Computed values

| compound | space group | system | functional | linear thermal expansion at 300 K in dynamics under a universal potential [10⁻⁶/K] |
|---|---|---|---|---|
| La4Co5Ru | C2/m, monoclinic | temperature: 1200 | PET-OMat, by classical dynamics at 300 K | 14.3 |